Q: What does DFT-r2SCAN give for Ba3Ti3O6(BO3)2 (space group No. 189)?
A: The D_calc is 4.99 g/cm^3, the energy relative to competing phases is 14 meV/atom and the E_coh per atom is 6.55 eV per atom.

Task: estimate the DFT-r2SCAN result for Li5MnN4 (space group No. 111).
Answer: D_calc 2.59 g/cm^3, energy relative to competing phases 258 meV/atom and E_coh per atom 3.38 eV per atom

Task: estimate the DFT-r2SCAN result for RaSrSnO4 (space group P4/nmm).
Answer: V/N 16 Å^3/atom

Q: What does r2SCAN+U, with Eu²⁺ and U = 5 eV give for europium orthosilicate (space group No. 12)?
A: The position of the lowest unoccupied 4f level (r2SCAN+U) is 12.7 eV and the energy position of the topmost occupied 4f state from r²SCAN+U is 2.2 eV.

Q: What does DFT-r2SCAN give for Mg3Sc2Ge3O12 (space group Ia-3d)?
A: The D_calc is 4.26 g/cm^3 and the E_coh per atom is 5.59 eV per atom.

Task: estimate the DFT-PBEsol result for ordered In0.25Sc0.25Al0.5N (space group No. 166) (lattice parameters set to YScAl2N4 values).
Answer: lowest zone-centre optic mode frequency (negative when imaginary) 108.6 cm-1

Task: estimate the r2SCAN+U result for Cr3TeO8 (space group Immm).
Answer: maximum local magnetic moment 2.28 μ_B, saturation magnetic polarisation J_s 0.00 T and energetic preference for ferromagnetism over the lowest-lying alternative ordering -7.4 meV per magnetic atom

Task: estimate the DFT (LDA) result for Ti2CSn MAX phase (+2% [0001] uniaxial strain).
Answer: V/N 14 Å^3/atom